DFT results

| formula | space group | system | method | remark | result | lab value |
|---|---|---|---|---|---|---|
| Zr4TaN4 | I4/m | (001) surface, 9.2 Å film | r2SCAN | - | density of states within about 0.2 eV of the Fermi level 0.317 states/eV per atom | - |
| Bi2In3O8 | C2/m | - | r2SCAN | - | elastic constant (C44) 41.7 GPa; elastic constant (C55) 41.0 GPa; elastic constant (C66) 22.3 GPa; elastic constant (C15) 12.7 GPa; elastic constant (C25) 5.3 GPa; elastic constant (C35) -15.1 GPa | - |
| CdRuTeO6 | P-31c | - | r2SCAN | - | distance to the next valence band of its spin 0.51 eV | - |
| Heusler Co2MnGa | Fm-3m | - | r2SCAN | - | rms displacement along one axis at 298 K (Co) 0.064 Å; rms displacement along one axis at 298 K (Mn) 0.061 Å; rms displacement along one axis at 298 K (Ga) 0.065 Å | - |
| Ti4VS8 | C2/m | - | r2SCAN | - | resistivity times mean free path along worst axis 238 ×10⁻¹⁶ Ω m² | - |
| TmCo4B | P6/mmm | - | r2SCAN | - | formation energy -0.26 eV/atom | - |
| Y3Au4Si4 | Immm | - | r2SCAN | - | absorption of a small sphere in water (400 to 700 nm) 16 μm²/μm³; absorption of a small sphere in water (700 to 1350 nm) 8.0 μm²/μm³ | - |
| Ti5GaSb2 | I4/mcm | - | r2SCAN | - | field gradient Vzz (Ga) 4.49 ×10²¹ V/m²; field gradient's asymmetry (Ga) 0.00; quadrupole coupling size (Ga) 18.6 MHz; highest NQR line (Ga) 9.28 MHz; field gradient Vzz (Sb) 12.8 ×10²¹ V/m²; field gradient's asymmetry (Sb) 0.72 | - |
| AgMg2GaTe4 | I-42m | Ag vacancy | r2SCAN+rVV10 with HSE06 band edges | further charges may be stable | zero phonon line (electron capture at charge 0) 1.94 eV | - |
| ZrGeSe3S | Cmc21 | - | r2SCAN+rVV10 | - | highest phonon frequency 418 cm-1; highest longitudinal phonon frequency at gamma 418 cm-1; mean phonon frequency 177 cm-1; Debye temperature of the mean phonon frequency 339 K; widest phonon gap 117 cm-1; zero point energy 32.9 meV/atom | - |
| CsFeTi2O6 | C2/c | - | r2SCAN+U | - | electron effective mass 3.30 m_e | - |
| C18H17N3OS | P-1 | - | r2SCAN+rVV10 | - | quadrupole coupling size (S) 26.9 MHz; highest NQR line (S) 14.3 MHz | - |
| Ba2SmBiO6 | R-3 | - | r2SCAN | 4f levels left out | theoretical least direct gap 2.73 eV; theoretical band gap with spin-orbit coupling 2.75 eV; theoretical least direct gap with spin-orbit coupling 2.75 eV | - |
| alpha-Cu3V2O8 | - | - | r2SCAN | - | elastic constant (C24) 21.2 GPa; elastic constant (C25) 7.3 GPa; elastic constant (C26) -25.7 GPa; elastic constant (C34) 27.5 GPa; elastic constant (C35) 32.4 GPa; elastic constant (C36) -7.0 GPa | - |
| CsK2F3 | P-3m1 | - | PBEsol | - | electron effective mass 0.46 m_e | - |
| Mg3Ag2Ga2 | Immm | - | r2SCAN | - | field gradient Vzz (Ag) 4.57 ×10²¹ V/m²; field gradient's asymmetry (Ag) 0.80; field gradient Vzz (Ga) 7.90 ×10²¹ V/m²; field gradient's asymmetry (Ga) 0.04; quadrupole coupling size (Ga) 32.7 MHz; highest NQR line (Ga) 16.3 MHz | - |
| ZrSe2/PtSe2 bilayer | - | - | r2SCAN+rVV10 | - | binding energy 14.8 meV/Å²; spacing 3.40 Å; interface dipole 0.0684 eV | - |
| Ta2Ru3Sn2 | R3m | electrons as charge carriers | r2SCAN with spin–orbit coupling | The undoped crystal's own electrons and holes change the coefficient by 10 μV/K or more up to 10¹⁸ per cm³ at 600 K and up to 10¹⁹ at 900 K, and the second set's often at heavier doping and lower temperature too. Those values hang on the gap, and on giving electrons and holes the same relaxation time. HSE06 gives these bands a gap of 0.84 eV | highest power factor over relaxation time (300 K) 7.4 ×10¹⁰ W/(m K² s); highest power factor over relaxation time (600 K) 18 ×10¹⁰ W/(m K² s); highest power factor over relaxation time (900 K) 29 ×10¹⁰ W/(m K² s) | - |
| V2O5 | Cmcm | electrons | HSE06 with spin–orbit coupling | - | highest power factor over relaxation time (300 K) 11 ×10¹⁰ W/(m K² s); highest power factor over relaxation time (600 K) 18 ×10¹⁰ W/(m K² s); highest power factor over relaxation time (900 K) 21 ×10¹⁰ W/(m K² s) | - |
| L12 VRh3 (110) grown on cubic SiGe (110) | - | - | r2SCAN+rVV10 | this method failed a lab check: work of separation | work of separation 5.02 J/m² | - |
| RbKAs | Pmma | - | HSE06 | - | theoretical band gap 0.09 eV | - |
| YAu2Si2 | P4/nmm | - | r2SCAN | - | states at the Fermi level per eV per atom of its element (Y 4d) 0.43; states at the Fermi level per eV per atom of its element (Au 5d) 0.098; states at the Fermi level per eV per atom of its element (Si 3p) 0.27 | - |
| YAgMo2O8 | C2/m | - | HSE06 | - | theoretical least direct gap 3.68 eV; theoretical band gap with spin-orbit coupling 3.64 eV | - |
| LaSbO4 | P21/c | (100) face, O termination above La, from the bulk band edges | r2SCAN | - | surface electron affinity 1.94 eV | - |
| CuGa5S8 | P-42m | electrons | HSE06 with spin–orbit coupling | - | Seebeck coefficient at 300 K (doping 1e+18 per cm³) -310 μV/K; Seebeck coefficient at 300 K (doping 1e+19 per cm³) -134 μV/K; Seebeck coefficient at 300 K (doping 1e+20 per cm³) -56 μV/K | - |
| Ba3Al2MoO8 | P-3m1 | - | r2SCAN+U | - | mean Bader charge (Ba) 1.57 e; mean Bader charge (Al) 2.54 e; mean Bader charge (Mo) 2.37 e; mean Bader charge (O) -1.52 e | - |
| MoB4 | P63/mmc | - | r2SCAN | - | density 5.62 g/cm³; energy above competing phases 7 meV/atom; cohesive energy 6.34 eV/atom; states at Fermi level 0.11 per eV per atom | density 6.176 g/cm³ |
| monoclinic Pd5B2 (100) on SiC (110) (F-43m) | - | - | r2SCAN+rVV10 with HSE06 band edges | this method failed a lab check: a barrier's change between two metals on one substrate | electron barrier 0.553 eV; hole barrier 1.67 eV | - |
| K2SrNpBr8 | P2/m | - | r2SCAN+rVV10 | - | site moments (Np) 2.96 μB | - |
| BaSi7P10 | P1 | (01-1) face, P termination above Si and P and, on the other side, P termination above Si | r2SCAN | - | mean surface energy 0.78 J/m²; empty surface states below conduction bottom 0.28 eV; mean tensile surface stress averaged over directions 0.4 N/m | - |
| YCuS2 | P21/c | - | r2SCAN+rVV10 | - | formation energy -1.63 eV/atom | - |
| CoPd2Ag | R-3m | - | r2SCAN | - | site moments (Co) 2.25 μB; site moments (Pd) 0.19 μB | - |